Calculated properties

Rb₂HgZn₂GeTe₆ (#15) | r2SCAN+rVV10 | volume of the unit cell (96 atoms): 3363 Å³
PbLa2Br2 (P-3m1) | r2SCAN+rVV10 | volume of the unit cell (5 atoms): 176.0 Å³
Cu₂InGaS₄ (#121) | HSE06 | volume of the unit cell: 322.6 Å³ | number of formula units Z: 2
Mn₄Co₃IrSi₄ (#6) | PET-OMat-S (machine-learned potential) | volume of the unit cell: 149.6 Å³ | number of atoms in the cell: 12
MgSiO₃ post-perovskite (#63) | r2SCAN | volume of the unit cell: 162.5 Å³ | number of formula units Z: 4
NbIrGa (P-62m) | r2SCAN | volume of the unit cell (9 atoms): 139.2 Å³ | volume per atom: 15.47 Å³
Sc₃GaO₆ (#146) | PET-MAD-S 1.6 (machine-learned potential) | volume of the unit cell (hexagonal axes, Z = 3): 334.9 Å³ | volume per atom: 11.16 Å³
MgZn₃S₄ (#156) | r2SCANh | volume of the unit cell (8 atoms): 156.5 Å³
Na₂HgSe₂ (#139) | PBEsol | volume of the unit cell (10 atoms): 291.9 Å³
Pt₄GeSi₃ (#11) | PBE | volume of the unit cell: 254.6 Å³ | number of formula units Z: 2
Hf₂RhAu₃ (#99) | OFR2 | volume of the unit cell: 104.3 Å³ | number of atoms in the cell: 6
GaInPSb (Pmm2) | PBE | volume of the unit cell (4 atoms): 112.5 Å³
Au12Sn3Sb (Pmm2) | r2SCAN | volume of the unit cell: 309.9 Å³ | number of atoms in the cell: 16
Na₂ScBiSe₂S₂ (#10) | r2SCAN | volume of the unit cell (8 atoms): 188.2 Å³
BiRuS (#198) | r2SCAN | volume of the unit cell (12 atoms): 232.2 Å³
BaGa₂SiSe₆ (#1) | HSEsol | volume of the unit cell: 258.4 Å³ | number of atoms in the cell: 10
RuCu2Al6 (I4/mmm) | r2SCAN | volume of the unit cell (18 atoms): 290.2 Å³
In₂AlNSb₂ (#119) | LAK | volume of the unit cell: 323.9 Å³ | number of formula units Z: 2 | volume per atom: 26.99 Å³
Ti₂V₄N₅ (#65) | r2SCAN | volume of the unit cell (22 atoms): 213.6 Å³
K₃Br₂I (#139) | PBEsol | volume of the unit cell (12 atoms): 456.7 Å³
BaNi2F6 (P-31m) | r2SCAN+rVV10 | volume of the unit cell (Z = 1): 134.2 Å³
CsErCdTe₃ (#63) | HSEsol | volume of the unit cell: 869.3 Å³ | number of formula units Z: 4
CaLaIrI (#164) | r2SCAN+rVV10 | volume of the unit cell (Z = 2): 238.8 Å³ | volume per atom: 29.85 Å³
Ta₂Al₃ (#83) | HISS+SOC | volume of the unit cell (10 atoms): 160.9 Å³